First-principles data

Cs2AgGaF6 in Fm-3m, #225 was studied in r2SCAN, where its mean Bader charge on cesium atoms equals 0.92 e, its mean Bader charge on silver atoms equals 0.81 e, its mean Bader charge on gallium atoms equals 2.18 e and its mean Bader charge on fluorine atoms equals -0.80 e.
Within HSE06, C substituting for O (C_O) in Sr0.2Ti0.2O0.6 glass (mean over sites) (remark: this method failed its lab check; a learned potential made the glass) is found to have a (1+/2-) defect level above the top of the valence band of 3.42 eV and a (1+/2-) defect level below the bottom of the conduction band of 1.39 eV.
Within HSE06, MgBe2S3 in Cc, #9 is found to have a formation enthalpy of -1.26 eV atom⁻¹.
Mg2CrRuO6 in R3, #146 was studied in r2SCAN+U, where its max. atomic moment equals 2.28 μB, its net magnetization equals 0.00 T and its magnetic energy difference ΔE = E_other − E_FM (lowest-energy other order) equals -88 meV per magnetic atom.